CdO [F-43m] was studied in PBE, where its volume of the unit cell (Z = 4) equals 136.9 Å³ and its volume per atom equals 17.12 Å³. Within EAM (force field), AuPd [Pm-3m, cubic] is found to have a volume of the unit cell of 32.18 Å³ and a number of atoms in the cell of 2. CaSc2Pd3 [P4/mmm] was studied in r2SCAN, where its volume of the unit cell (6 atoms) equals 115.0 Å³ and its volume per atom equals 19.16 Å³. rock-salt FLi was studied in PBEsol, where its volume of the unit cell equals 63.92 Å³ and its number of atoms in the cell equals 8. CdZn3Te4 [P-43m] was studied in mBEEF, where its volume of the unit cell equals 243.8 Å³, its number of formula units Z equals 1 and its volume per atom equals 30.48 Å³. Within SOGGA, L10 IrTa is found to have a volume of the unit cell of 31.03 Å³, a number of atoms in the cell of 2 and a volume per atom of 15.51 Å³. MnZn6 [R-3m, rhombohedral] was studied in r2SCAN, where its volume of the unit cell (hexagonal axes, Z = 3) equals 311.8 Å³. Within r2SCAN+U, Cu3O4V [C222, orthorhombic] is found to have a volume of the unit cell (Z = 2) of 222.1 Å³. Cd4Ga6O12S [I-43m, cubic] was studied in PBEsol, where its volume of the unit cell equals 739.0 Å³ and its number of formula units Z equals 2. Within r2SCAN, BiO4V [Cmcm, orthorhombic] is found to have a volume of the unit cell (Z = 4) of 385.0 Å³. Within HSE06, In4AsP2Te [Cmmm] is found to have a volume of the unit cell (Z = 2) of 372.0 Å³ and a volume per atom of 23.25 Å³. Within optPBE-vdW, C2TaW2 [R-3m, rhombohedral] is found to have a volume of the unit cell (hexagonal axes, 15 atoms) of 182.8 Å³. Rh2O3 [R-3c] was studied in PBE, where its volume of the unit cell (hexagonal axes) equals 330.7 Å³ and its number of formula units Z equals 6. Within r2SCAN, Al3Ca4Ga3O12Te [P-43n, cubic] is found to have a volume of the unit cell (Z = 2) of 796.3 Å³ and a volume per atom of 17.31 Å³. Within r2SCAN, Mo2CoNi3Si6 [Pm] is found to have a volume of the unit cell (Z = 1) of 162.9 Å³ and a volume per atom of 13.57 Å³. AsFK4 [R-3m, rhombohedral] was studied in PET-MAD-S 1.6 (machine-learned potential), where its volume of the unit cell (hexagonal axes, Z = 3) equals 533.9 Å³ and its volume per atom equals 29.66 Å³.